Compound & Symmetry & Method & Unit cell volume [Å³] & Number of formula units Z & Volume per atom [Å³] \\
\hline
rock-salt HfN & Fm-3m & PBEsol & 91.59 & 4 & 11.45 \\